DFT-r2SCAN predicts that Sr3Y2P4 (Pmc2_1) has a cell volume (Z = 8) of 1953 Å³.